Mn2SeS (R-3m, rhombohedral) by r2SCAN => theoretical density 4.95 g cm⁻³, E_compound − E_competing phases 50 meV/atom, cohesive energy per atom 3.96 eV atom⁻¹
Fe2V3B14 (R-3m, rhombohedral) by r2SCAN => V/N 7.5 Å³ per atom
trigonal SrGe2 by r2SCAN => theoretical density 5.08 g cm⁻³, E_compound − E_competing phases -46 meV/atom, cohesive energy per atom 3.76 eV atom⁻¹, DOS at E_F 0.09 per eV per atom
IrHg3F6 (P-31m, trigonal) by r2SCAN => minimum principal-axis plasma energy ħω_p,min 1.03 eV, flat-surface absorptance averaged over the solar spectrum 39 %, quasi-static Q_LSPR (−ε_1/ε_2) at 633 nm 3.92, R(633 nm) 64 %, reflectance difference between polarizations at 633 nm 81 points
Pt2NaSb2 (P4/nmm, tetragonal) by r2SCAN => V/N 22.8 Å³ per atom
ZrP2O6F2 (P-3m1) by HSE06 => calculated band gap 6.00 eV
Al5Ni2La (Immm, orthorhombic) by PBE => magnetic moment 0.00 μB/atom
Ca3Mn2O7 (Cmc21) by r2SCAN => magnetic moment 0.00 μB/atom
BiAgK2 (Cmcm, orthorhombic), temperature: 600, doping: 19 by PBEsol => electron conductivity effective mass at 600 K and a carrier concentration of 10¹⁹ cm⁻³ 0.24 m₀, N_v*K* for 10¹⁹ electrons/cm³ at T = 600 K 0.9, peak thermoelectric power factor (PF) for electrons along the most favorable axis at 600 K with a constant relaxation time of 10 fs 23.6 μW/(cm K²), hole conductivity effective mass at 600 K and a carrier concentration of 10¹⁹ cm⁻³ 1.84 m₀, hole Fermi-surface complexity factor (carrier density 10¹⁹ cm⁻³, T = 600 K) 4.0, peak thermoelectric power factor (PF) for holes along the most favourable axis at 600 K with a constant relaxation time of 10 fs 81.1 μW/(cm K²)
Li3AlH6 (R-3) by r2SCAN => magnetic moment 0.00 μB/atom
KHClF (Ima2, orthorhombic) by HSE06 => calculated E_g^dir 6.54 eV
IrTe2 (P-3m1, trigonal) by r2SCAN+rVV10 => flat-surface absorptance averaged over the solar spectrum 46 %, principal plasma energy ratio ħω_p,mid/ħω_p,max 1, average 400–700 nm optical absorption per particle volume for a small spherical nanoparticle in water 14.2 μm² per μm³
NaInSe2 (C2/m) by HSE06@PBE => calculated band gap 1.78 eV
Pb2Th3O8 (I4/mmm) by r2SCAN => magnetic moment 0.00 μB/atom
Mn5SiB2 (I4/mcm, tetragonal) by r2SCAN => theoretical density 6.64 g cm⁻³, cohesive energy per atom 4.50 eV atom⁻¹, DOS at E_F 0.52 per eV per atom
Li5Cd2 (R-3m) by PBEsol => electrical resistivity at 300 K 16.3 μΩ cm
TiZrPb2O6 (P4/mmm, tetragonal), under 7.5 GPa pressure by PBEsol => volumetric change -3.778 %
Th2EuB6C3 (R-3m, rhombohedral) by r2SCAN => E_f -0.52 eV atom⁻¹
CdCs2S2 (I4/mmm, tetragonal), Va_Cd^× center, Cd-rich limit by r2SCAN+rVV10 => formation energy E_f 1.66 eV
WSi2Ru (Fm-3m, cubic) by PBEsol (remark: without LO-TO splitting) => highest-frequency Γ mode without LO–TO splitting 322 1/cm
K2HI (P4/mmm, tetragonal) by PBEsol => V/N 37.0 Å³ per atom
SnGeO4 (Cmmm, orthorhombic) by rigid-ion Morse (force field) => V/N 10.6 Å³ per atom
Pd3NaH4 (Cmmm, orthorhombic) by r2SCAN => magnetic moment 0.00 μB/atom
Cs4MnZr2Cl12 (R-3m) by a learned potential, quasi-harmonic to first order, on a structure that the potential relaxed and DFT didn't => MLIP-predicted CLTE at T = 300 K, averaged over the three axes 44.7 ×10⁻⁶ K⁻¹, thermodynamic Grüneisen parameter at 300 K computed with a machine-learned interatomic potential 1.55, thermal pressure coefficient αK_T at 300 K (MLIP) 2.10 MPa/K, MLIP-predicted coefficient of thermal expansion α_a at 300 K 49.3 ×10⁻⁶ K⁻¹, linear thermal expansion coefficient along the b axis at 300 K from a machine-learned potential 49.3 ×10⁻⁶ K⁻¹, linear thermal expansion coefficient α_c at 300 K calculated with a machine learning interatomic potential 35.5 ×10⁻⁶ K⁻¹